Computed values

According to DFT-PBEsol, Ta3Ru4Ge (Im-3m) has a density of 14.12 g cm⁻³, a ΔE vs. competing phases of 131 meV/atom and a density of states at the Fermi energy of 1.19 per eV per atom. At the DFT-r2SCAN level, ScMoN2 (R-3m) (no spin) shows a density of 6.71 g cm⁻³, a cohesive energy (E_coh) of 6.10 eV atom⁻¹ and a density of states at the Fermi energy of 0.353 per eV per atom. At the r2SCAN+rVV10 level, glassy germanium-sulfur (47 at.% Ge and 53 at.% S) (remark: a learned potential made the glass) shows a density of 3.50 g cm⁻³. According to a learned potential, glassy germanium-arsenic-selenium (31 at.% Ge, 8 at.% As and 61 at.% Se) has a density of 4.161 g cm⁻³, an atomic density (N) of 32.680 atoms/nm³ and a MCN of 2.706. At the DFT-r2SCAN level, ordered Cs0.25Li0.75Ge (No. 215) shows a density of 2.80 g cm⁻³, a ΔE vs. competing phases of 76 meV/atom and a cohesive energy (E_coh) of 2.86 eV atom⁻¹. At the DFT-r2SCAN level, CaTi2S4 (No. 2) shows a density of 3.08 g cm⁻³, a ΔE vs. competing phases of 52 meV/atom, a cohesive energy (E_coh) of 5.15 eV atom⁻¹ and a density of states at the Fermi energy of 0.20 per eV per atom. At the DFT-r2SCAN level, amorphous Ti67N17Zn16 (remark: a learned potential made the glass) shows a density of 5.145 g cm⁻³, an average coordination number Z of 11.356, a mean bond distance of 2.738 Å and an energy of formation of -0.612 eV atom⁻¹. According to DFT-r2SCAN, Sc2Ir3Bi (No. 129) has a density of 12.38 g cm⁻³, a ΔE vs. competing phases of 232 meV/atom, a cohesive energy (E_coh) of 5.85 eV atom⁻¹ and a density of states at the Fermi energy of 0.37 per eV per atom. At the B3LYP level, Zn8In7BP8S8 (No. 160) (treated as non-magnetic) shows a density of 4.18 g cm⁻³. At the r2SCAN+rVV10 level, Ba2Nb2O7 (No. 62) shows a density of 5.94 g cm⁻³, a ΔE vs. competing phases of 17 meV/atom and a cohesive energy (E_coh) of 6.66 eV atom⁻¹. At the DFT-r2SCAN level, CoIn2 (No. 225) shows a density of 7.96 g cm⁻³, a ΔE vs. competing phases of 141 meV/atom, a cohesive energy (E_coh) of 3.04 eV atom⁻¹ and a density of states at the Fermi energy of 0.87 per eV per atom. Measurements on CoIn2 (CuMg2 type, Fddd) find a density of 8.68 g/cm³. According to r2SCAN+rVV10, PtSnSe (No. 61) has a density of 10.29 g cm⁻³, a ΔE vs. competing phases of 22 meV/atom and a cohesive energy (E_coh) of 4.73 eV atom⁻¹. At the DFT-r2SCAN level, pyrite-type SiP2 shows a density of 3.19 g cm⁻³, a ΔE vs. competing phases of 14 meV/atom, a cohesive energy (E_coh) of 3.96 eV atom⁻¹ and a density of states at the Fermi energy of 0.12 per eV per atom. At the DFT-r2SCAN level, WTc3O12 (Im-3m) shows a density of 5.27 g cm⁻³, a ΔE vs. competing phases of 36 meV/atom, a cohesive energy (E_coh) of 5.42 eV atom⁻¹ and a density of states at the Fermi energy of 0.23 per eV per atom. At the rev-vdW-DF2 level, PdPt2RhSe4I2F2 (No. 6) shows a density of 7.42 g cm⁻³, a ΔE vs. competing phases of 54 meV/atom and a density of states at the Fermi energy of 0.25 per eV per atom. At the DFT-r2SCAN level, BaHfSb2O8 (No. 12) shows a density of 5.559 g cm⁻³, a mean nearest-neighbour distance of 1.956 Å, an a-axis lattice constant of 8.667 Å, a length of lattice vector b of 5.943 Å, a lattice parameter c of 7.986 Å and a β (conventional cell) of 93.41 degrees.